First-principles data

Calculations on FeGe2F6 (space group C2/c) with r2SCAN+U+rVV10 yield an elastic modulus c$_{46}$ of -10.4 GPa. With DFT-r2SCAN, we obtain for Ni$_3$Cu (space group P4/mmm) a perceptual lightness L* of 85, a CIE 1976 a* coordinate of 2, a colour coordinate b* of 1 and a C* of 2. Calculations on RbEuCl$_3$ (space group Pnma) with r2SCAN+rVV10 yield a n(Rb 4p) per atom summed over filled states of 6.0, a band center ε_4p − E$_{VBM}$ of occupied Rb states of -12.74 eV, a n(Eu 5d) per atom summed over filled states of 0.9, a band center ε_5d − E$_{VBM}$ of occupied Eu states of -5.67 eV, a n(Eu 4f) per atom summed over filled states of 7.0 and a band center ε_4f − E$_{VBM}$ of occupied Eu states of -0.11 eV. Calculations on Mg$_2$InN (space group P6$_3$/mmc) with r2SCAN, from the Fermi surface yield a directionally averaged Drude plasma energy of 4.88 eV. Calculations on SrCaMgBi$_2$ (space group Cmc2$_1$) with r2SCAN+rVV10 yield a modulus of rigidity (G) of 23.9 GPa, a tensile modulus of 58.3 GPa, a Poisson's ratio of 0.22, a mass per unit volume of 5.81 g/cm^3, a bulk modulus of elasticity of 33.2 GPa and a universal anisotropic index of 0.54. With DFT-PBEsol, we obtain for La$_2$SbSe (space group Fd-3m) (biaxial ε$_∥$ = -1.2%, (001) plane) a cell volume per atom of 30 Å3/atom. Calculations on Pt$_3$GaB (space group R32) with DFT-r2SCAN yield an unscreened Drude plasma energy of 3.28 eV, a smallest principal value of unscreened ħω_p of 2.85 eV, a lowest plasmon energy of 16.08 eV, a plasmonic figure of merit −ε′/ε″ at 633 nm of 0.20, a solar absorptance at zero transmittance of 38 % and a visible light transmittance of a 10 nm film of 22 %. Calculations on Ca$_2$LaRh (space group Pnma) with DFT-r2SCAN yield a n(La 5d) per atom summed over filled states of 2.5, an occupied La 5d band center relative to the Fermi level of -1.77 eV, a n(La 4f) per atom summed over filled states of 0.2, an occupied La 4f band center relative to the Fermi level of -2.16 eV, a n(Rh 4d) per atom summed over filled states of 8.6 and an occupied Rh 4d band center relative to the Fermi level of -2.55 eV.